formula, case, theory, electronic specific-heat coefficient γ [mJ/(mol K²)]
Co2Ag2Cu, "(001)-oriented slab, about 11 Å thick (on the ordered crystal's own axes), with In for the outermost Ag", PBEsol+DMFT, 65.65